Formula & Space group & System & Method & Remark & Result & lab value \\
\hline
orthorhombic SrCaAuGa & #38 & - & DFT (r2SCAN) & - & calculated band gap with SOC 0.00 eV & - \\
orthorhombic Ce2(CN2)NCl & #65 & - & DFT (r2SCAN) & - & Js 0.19 T & - \\
tetragonal LaAu2In2 & #139 & - & DFT (r2SCAN) & - & DOS(EF) (with SOC) 0.49 per eV per atom & - \\
hexagonal Ba5Al5Sn & #187 & neutral Al-site vacancy, Wyckoff position 2g (0, 0, 0.33), Al-rich limit & DFT (r2SCAN) & - & unrelaxed E_form 1.28 eV & - \\
tetragonal Pd4Pb & #87 & - & DFT (r2SCAN) & - & magnetic moment 0.00 μ_B/atom & - \\
Ce3Re2N6 & I4/mmm & - & DFT (r2SCAN) & - & Ce spin moment magnitude (with SOC) 0.30 μ_B; net spin magnetic moment including spin–orbit interaction 1.00 μB per formula unit & - \\
amorphous Te43.7Se40.3Sb16 & - & - & hybrid DFT (HSE06) & a learned potential made the glass & calculated energy gap excluding band tails 1.366 eV & - \\
C10H8N6 & P21 & - & rVV10 & - & calculated lowest direct bandgap 3.602 eV & - \\
monoclinic CuNbO3 & #12 & under uniaxial strain of +4.5% in the [100] direction, other dimensions fixed & hybrid DFT (HSE06) & - & calculated electronic band gap 2.31 eV & unstrained CuNbO3 (C2/m): band gap 2.0 eV (approximate value) \\
4H-silicon carbide & - & C self-interstitial, defect formation energy minimized over growth conditions & r²SCAN with HSE06 band edges & - & defect formation energy E^f for a mid-gap Fermi level 6.40 eV & - \\
monoclinic SrCaCoN2 & #12 & - & hybrid DFT (HSE06) & - & calculated electronic band gap 1.85 eV & - \\
cubic Pr4As3 & #220 & - & r²SCAN+rVV10 & - & C11 136 GPa; C12 43.4 GPa; C44 28.1 GPa & - \\
monoclinic Zr2Cr3Mn & #12 & - & DFT (r2SCAN) & - & B0 93 GPa & - \\
tetragonal Ti10ZnSb5 & #97 & - & DFT (r2SCAN) & - & first-neighbor distance r(Ti–Ti) 2.63 Å; shortest Zn–Sb distance 2.63 Å; shortest Ti–Sb distance 2.76 Å; shortest Ti–Zn distance 2.77 Å & - \\
Zr2AlSi & Amm2 & - & DFT (r2SCAN) & - & theoretical density 5.25 g/cm^3; energy above the lowest-energy combination of other phases 24 meV per atom; cohesive energy Ec 5.69 eV atom⁻¹; density of states at the Fermi level 0.48 per eV per atom & - \\
trigonal La2AgGa3 & #156 & at 1.5 GPa & DFT (PBEsol) & - & electronic density of states near the Fermi level (within about 0.2 eV) 0.311 states/eV per atom & - \\